First-principles data

Within WC, ZnPb2MgS4 [I-4, No. 82] (remark: doubtful: it includes the strain energy of another functional's geometry) is found to have a formation energy of -0.67 eV/atom.

Within r2SCAN+D3(BJ), Nb3Si2 [P4/mbm] is found to have a near-Fermi-level density of states (DOS, window half-width ≈ 0.2 eV) of 0.636 states/eV per atom.

Within r²SCAN, PdAgP2O7 [C2, No. 5] is found to have a b-axis hole mass mh,b of 0.93 mₑ, a hole mass along an axis tilted 21° from [101] of 3.9 mₑ and a hole mass along an axis tilted 4° from [10−1] of 24 mₑ.

Within r2SCAN+D3(BJ), Sn2SSe2Te [P3m1] (remark: without LO-TO splitting) is found to have a top zone-centre optical mode of 297 cm^-1.